Calculated properties

At the r2SCAN level, the perovskite YTiO3(100) surface (2 O termination above Y) shows a surface energy of 1.32 J/m2.
At the LDA level, the MgCd2S2Se(100) surface in Imm2 (10.4 Å film) (remark: doubtful: it includes the strain energy of another functional's geometry) shows a surface energy of 0.54 J/m2.
At the r2SCAN level, the Zn4InGaO7(10-10) surface in P6_3/mmc (Zn2GaO4 termination above Zn4In2O6) shows a surface energy of 1.11 J/m2.
At the r2SCAN level, the BaThPt4(110) surface in F-43m (remark: perhaps lowered by a distortion) shows a surface energy of 0.87 J/m2.
At the MACE-MPA-0 (machine-learned potential) level, the WPt3(100) surface in Pmmn (9.1 Å film) shows a surface energy of 1.92 J/m2.
At the PBEsol level, the FrLiHgSe2(100) surface in I-4m2 (8.8 Å film) shows a surface energy of 0.36 J/m2.
According to r2SCAN, the Ca9Sn3N2(0001) surface in P-3m1 has a surface energy of 0.62 J/m2.
At the HSE06 level, the LaAu2Ag2(100) surface in I4/mmm (8.0 Å film) (remark: doubtful: it includes the strain energy of another functional's geometry) shows a surface energy of 0.96 J/m2.